DFT results

hybrid DFT (HSE06) gives rhombohedral Na2TiTeO6 (R3, no. 146) a unit-cell volume (hexagonal axes) of 373.2 Å³ and a number of formula units Z of 3.
DFT (PBE) predicts that MnNbWO6 (P42nm) has a unit-cell volume (18 atoms) of 205.9 Å³.
SevenNet-0 (machine-learned potential) gives orthorhombic CaAu5Ga2 (Immm, no. 71) a unit-cell volume of 323.7 Å³ and a number of atoms in the cell of 16.
DFT (r2SCAN) gives tetragonal Zr2OsPd2Cd2 (I4/mmm, no. 139) a unit-cell volume (14 atoms) of 254.4 Å³.
DFT (r2SCAN) gives HfRuIrAl (F-43m) a unit-cell volume of 243.2 Å³, a number of atoms in the cell of 16 and a volume per atom of 15.20 Å³.
DFT (PBEsol) gives CsCl-type MgAg a unit-cell volume of 35.36 Å³ and a number of formula units Z of 1.
DFT (r2SCAN) gives BaPt2Si2 (I4/mmm) a unit-cell volume (10 atoms) of 216.9 Å³.
PET-OMat-S (machine-learned potential) predicts that rhombohedral thallium antimony sulfide (TlSbS2) (R-3m, no. 166) has a unit-cell volume (hexagonal axes) of 316.1 Å³ and a number of atoms in the cell of 12.
DFT (LDA) predicts that tetragonal InGaAl2N4 (P-42m, no. 111) has a unit-cell volume of 92.60 Å³ and a number of atoms in the cell of 8.
DFT (r2SCAN) predicts that tetragonal ScPt6Zn (P4/mmm, no. 123) has a unit-cell volume (Z = 1) of 122.0 Å³.
HSE06+D3 predicts that green phase BaSm2CuO5 has a unit-cell volume (Z = 4) of 501.8 Å³.
DFT (r2SCAN) gives Cd2SSe (P-4m2) a unit-cell volume (4 atoms) of 108.5 Å³ and a volume per atom of 27.14 Å³.
RPBE predicts that Co (Fm-3m) has a unit-cell volume (4 atoms) of 44.67 Å³ and a volume per atom of 11.17 Å³.
HISS+SOC predicts that Cd4S3Te (R3m) has a unit-cell volume (hexagonal axes, 24 atoms) of 653.9 Å³.
HISS gives orthorhombic InGa3PAs3 (Pmm2, no. 25) a unit-cell volume of 184.6 Å³ and a number of formula units Z of 1.
DFT (r2SCAN) predicts that hexagonal Ag3Au3Zn10 (P-62m, no. 189) has a unit-cell volume of 256.2 Å³ and a number of formula units Z of 1.
DFT (PBEsol) gives rhombohedral Cd4MnSe5 (R3m, no. 160) a unit-cell volume (hexagonal axes) of 824.4 Å³ and a number of formula units Z of 3.
MACE-MPA-0 (machine-learned potential) gives cubic Cs2LuAgBr6 (Fm-3m, no. 225) a unit-cell volume (40 atoms) of 1453 Å³.
DFT (r2SCAN) predicts that Y8Rh3Pt2 (Cmmm) has a unit-cell volume (26 atoms) of 641.4 Å³ and a volume per atom of 24.67 Å³.
rMS-RPBEl predicts that orthorhombic Sr2PtZn (Amm2, no. 38) has a unit-cell volume (8 atoms) of 237.8 Å³.
r²SCAN+rVV10 gives V2O3(SeO3)2 (P21/c) a unit-cell volume of 673.9 Å³, a number of atoms in the cell of 52 and a volume per atom of 12.96 Å³.
DFT (r2SCAN) gives tetragonal ZrPd9Sn2 (P4/mmm, no. 123) a unit-cell volume (Z = 1) of 192.1 Å³ and a volume per atom of 16.01 Å³.
hybrid DFT (HSE06) gives vacancy-ordered double perovskite Rb2ZrCl6 (Fm-3m) a unit-cell volume (36 atoms) of 1111 Å³.
HSEsol predicts that Cu2ZnGeTe4 (I-42m) has a unit-cell volume of 424.0 Å³ and a number of atoms in the cell of 16.
DFT (PBE) predicts that rhombohedral Li8Ga3 (R-3m, no. 166) has a unit-cell volume (hexagonal axes) of 524.0 Å³, a number of formula units Z of 3 and a volume per atom of 15.88 Å³.
DFT (PBE) gives cubic elemental silver (Ag) (Fm-3m, no. 225) a unit-cell volume (4 atoms) of 71.34 Å³.
vdW-DF-cx gives RbY(TeO3)2 (Pnma) a unit-cell volume (40 atoms) of 693.2 Å³ and a volume per atom of 17.33 Å³.
DFT (r2SCAN) predicts that SrPdCu (Pnma) has a unit-cell volume (12 atoms) of 254.0 Å³ and a volume per atom of 21.17 Å³.
hybrid DFT (HSE06) gives monoclinic Au7In2Ga2 (C2/m, no. 12) a unit-cell volume (22 atoms) of 439.8 Å³ and a volume per atom of 19.99 Å³.
r²SCAN+U gives tetragonal sodium tetrafluoroferrate (NaFeF4) (I41md, no. 109) a unit-cell volume of 301.9 Å³, a number of formula units Z of 4 and a volume per atom of 12.58 Å³.
DFT (r2SCAN) predicts that Nb4Mn6ZnGa (P-3m1) has a unit-cell volume (Z = 1) of 177.6 Å³.
r²SCAN+rVV10 predicts that monoclinic cesium cadmium triiodide (CsCdI3) (C2/m, no. 12) has a unit-cell volume (20 atoms) of 908.0 Å³.